DFT results

Within r2SCAN shifted to the HSE06 gap with spin–orbit coupling, ThPb2F8 (space group C2/m, monoclinic) is found to have a refractive index at 589 nm nearly parallel to a* of 1.79, an index of refraction for b-polarized light (589 nm) of 1.80 and a principal index of refraction at λ = 589 nm with vibration direction 4° from c of 1.81.
Within r2SCAN shifted to the HSE06 gap, Ca4AsNSe (space group I4mm) is found to have an ordinary index no at 589 nm (E ⊥ c) of 2.87 and a refractive index nc at 589 nm of 2.65.
Cs2LiMo3F12 (space group R-3m) was studied in r2SCAN+U shifted to the HSE06 gap, where its ordinary index no at 589 nm (E ⊥ c) equals 1.56 and its refractive index nc at 589 nm equals 1.60.
V6O7F5 (space group P1, triclinic) was studied in r2SCAN+U shifted to the HSE06 gap, where its principal refractive index at 589 nm (42° from a) equals 1.83, its principal index of refraction at λ = 589 nm with vibration direction 52° from c equals 2.21 and its refractive index for 589 nm light polarised at an angle of 36° to the b-axis equals 2.93.
Within r2SCAN+U shifted to the HSE06 gap, SnFeLa2O6 (space group R-3, rhombohedral) is found to have an ordinary index no at 589 nm (E ⊥ c) of 2.18 and a refractive index nc at 589 nm of 2.13.
InCuLa2Se5 (space group Pnma, orthorhombic) was studied in r2SCAN shifted to the HSE06 gap, where its a-axis refractive index at 589 nm equals 3.48, its index of refraction for b-polarized light (589 nm) equals 3.40 and its refractive index nc at 589 nm equals 3.35.
ordered KI0.5Cl0.5 (space group R-3m, rhombohedral) was studied in r2SCAN shifted to the HSE06 gap with spin–orbit coupling, where its ordinary index no at 589 nm (E ⊥ c) equals 1.68 and its refractive index nc at 589 nm equals 1.69.
TiFeF6 (space group P-1, triclinic) was studied in r2SCAN+U shifted to the HSE06 gap, where its refractive index for 589 nm light polarised at an angle of 43° to the b-axis equals 1.63, its principal refractive index at 589 nm (45° from a) equals 1.84 and its principal index of refraction at λ = 589 nm with vibration direction 46° from c equals 1.91.
ReNaCsH9 (space group Pnma, orthorhombic) was studied in r2SCAN shifted to the HSE06 gap, where its a-axis refractive index at 589 nm equals 1.80, its index of refraction for b-polarized light (589 nm) equals 1.79 and its refractive index nc at 589 nm equals 1.79.
Within r2SCAN+rVV10 shifted to the HSE06 gap, LuSAt (space group Pmmn) is found to have an a-axis refractive index at 589 nm of 2.55, an index of refraction for b-polarized light (589 nm) of 2.36 and a refractive index nc at 589 nm of 2.39.
LaBi3O4I4 (space group Amm2) was studied in r2SCAN+rVV10 shifted to the HSE06 gap, where its a-axis refractive index at 589 nm equals 2.76, its index of refraction for b-polarized light (589 nm) equals 2.75 and its refractive index nc at 589 nm equals 2.52.
V3Na3O8 (space group C2/m, monoclinic) was studied in r2SCAN+U shifted to the HSE06 gap, where its index of refraction at 589 nm almost perpendicular to the ab-plane equals 2.02, its refractive index for 589 nm light polarised at an angle of 6° to the b-axis equals 2.03 and its principal refractive index at 589 nm (6° from a) equals 2.05.
RbKAs2S4 (space group C2) was studied in r2SCAN+rVV10 shifted to the HSE06 gap, where its index of refraction for b-polarized light (589 nm) equals 2.04, its principal refractive index at 589 nm (12° from a) equals 2.33 and its principal index of refraction at λ = 589 nm with vibration direction 17° from c equals 3.19.
AgAcSrS3 (space group Cmcm, orthorhombic) was studied in r2SCAN+rVV10 shifted to the HSE06 gap, where its a-axis refractive index at 589 nm equals 2.51, its index of refraction for b-polarized light (589 nm) equals 2.46 and its refractive index nc at 589 nm equals 2.46.
UAg2Na2Se4 (space group C2/m, monoclinic) was studied in r2SCAN shifted to the HSE06 gap, where its a-axis refractive index at 589 nm equals 2.45, its n(589 nm, E ⊥ ab) equals 2.72 and its index of refraction for b-polarized light (589 nm) equals 2.75.
thallium tin trichloride (space group Cmcm, orthorhombic) was studied in r2SCAN+rVV10 shifted to the HSE06 gap, where its a-axis refractive index at 589 nm equals 2.33, its index of refraction for b-polarized light (589 nm) equals 2.26 and its refractive index nc at 589 nm equals 2.38.